According to DFT (r2SCAN), LaCo2Ga2 (Fmmm) has a plasma frequency of 2.25 eV, a rms Fermi velocity of 2.82 ×10⁵ m/s, a resistivity times mean free path of 30.0 ×10⁻¹⁶ Ω m², a lowest plasma frequency of 1.58 eV, a highest plasma frequency of 2.55 eV and a resistivity times mean free path along best axis of 23.8 ×10⁻¹⁶ Ω m².